First-principles data

EuAgP (No. 194) | r2SCAN meta-GGA | distance to the convex hull: 0.0 meV per atom | energy of cohesion: 3.71 eV/atom | D(EF): 0.13 per eV per atom | γ_bare: 0.93 mJ/(mol K²) | theoretical density: 7.27 g/cc
Zr₄NbAl₃ (No. 140) | r2SCAN meta-GGA | distance to the convex hull: 19 meV per atom | energy of cohesion: 5.42 eV/atom | D(EF): 0.62 per eV per atom | γ_bare: 11.76 mJ/(mol K²) | theoretical density: 5.61 g/cc
ordered Y₃SiSe₀.₅S₁.₅ (No. 12) | r2SCAN meta-GGA | distance to the convex hull: 29 meV per atom | energy of cohesion: 5.61 eV/atom | D(EF): 0.27 per eV per atom | γ_bare: 3.78 mJ/(mol K²) | theoretical density: 4.58 g/cc
YSc₃Ni₂ (No. 12) | r2SCAN meta-GGA | distance to the convex hull: 100 meV per atom | energy of cohesion: 4.48 eV/atom | D(EF): 0.72 per eV per atom | γ_bare: 10.20 mJ/(mol K²) | theoretical density: 4.74 g/cc
CeFe₂Al₈ (No. 55) | r2SCAN meta-GGA | distance to the convex hull: 0.0 meV per atom | energy of cohesion: 4.17 eV/atom | D(EF): 0.31 per eV per atom | γ_bare: 7.9 mJ/(mol K²) | theoretical density: 4.33 g/cc
TiCrSb (Pnma) | r2SCAN meta-GGA | distance to the convex hull: 115 meV per atom | energy of cohesion: 3.83 eV/atom | D(EF): 0.28 per eV per atom | γ_bare: 1.98 mJ/(mol K²) | theoretical density: 6.71 g/cc | formation energy with SOC: -0.261 eV/atom
Pt₁₂Zn₃Al (No. 123) | r2SCAN meta-GGA | distance to the convex hull: 4 meV per atom | energy of cohesion: 5.21 eV/atom | D(EF): 0.78 per eV per atom | γ_bare: 29.6 mJ/(mol K²) | theoretical density: 18.03 g/cc | formation energy with SOC: -0.427 eV/atom
Co₆NiPt (No. 12) | r2SCAN meta-GGA | distance to the convex hull: 43 meV per atom | energy of cohesion: 4.86 eV/atom | D(EF): 0.73 per eV per atom | γ_bare: 13.76 mJ/(mol K²) | theoretical density: 11.03 g/cc | formation energy with SOC: -0.025 eV/atom
Pd₈In₂Bi (No. 123) | r2SCAN meta-GGA | distance to the convex hull: 13 meV per atom | energy of cohesion: 4.06 eV/atom | D(EF): 0.25 per eV per atom | γ_bare: 6.4 mJ/(mol K²) | theoretical density: 11.32 g/cc | formation energy with SOC: -0.413 eV/atom
TiNb2Ga (P4/mmm) | r2SCAN meta-GGA | distance to the convex hull: 70 meV per atom | energy of cohesion: 5.38 eV/atom | D(EF): 0.99 per eV per atom | γ_bare: 9.32 mJ/(mol K²) | theoretical density: 7.51 g/cc
Y₂PdCu (No. 11) | r2SCAN meta-GGA | distance to the convex hull: 0.0 meV per atom | energy of cohesion: 4.65 eV/atom | D(EF): 0.55 per eV per atom | γ_bare: 5.16 mJ/(mol K²) | theoretical density: 6.56 g/cc
Mg₃Al₁₁ (No. 71) | r2SCAN meta-GGA | distance to the convex hull: 80 meV per atom | energy of cohesion: 3.12 eV/atom | D(EF): 0.39 per eV per atom | γ_bare: 12.9 mJ/(mol K²) | theoretical density: 2.40 g/cc
Cs₂ScPaTe₄ (No. 10) | r2SCAN+rVV10 | distance to the convex hull: 30 meV per atom | energy of cohesion: 4.14 eV/atom | D(EF): 0.33 per eV per atom | γ_bare: 6.24 mJ/(mol K²) | theoretical density: 5.84 g/cc | formation energy with SOC: -1.298 eV/atom
LaMgCuZn (F-43m) | r2SCAN meta-GGA | distance to the convex hull: 31 meV per atom | energy of cohesion: 2.98 eV/atom | D(EF): 0.45 per eV per atom | γ_bare: 4.28 mJ/(mol K²) | theoretical density: 5.75 g/cc
RuBe2 (P63/mmc) | r2SCAN meta-GGA | distance to the convex hull: 91 meV per atom | energy of cohesion: 4.97 eV/atom | D(EF): 0.61 per eV per atom | γ_bare: 4.29 mJ/(mol K²) | theoretical density: 6.97 g/cc
AgCdCr4Se8 (F-43m) | r2SCAN meta-GGA | distance to the convex hull: 4 meV per atom | energy of cohesion: 3.46 eV/atom | D(EF): 0.35 per eV per atom | γ_bare: 11.6 mJ/(mol K²) | theoretical density: 5.67 g/cc